{"formula": "Rb2CrF6", "sg": "P-3m1, no. 164", "case": "anion: F", "xc": "r2SCAN+rVV10", "hydrolysis reaction energy ΔE for HF generation [eV per H₂O]": 0.34}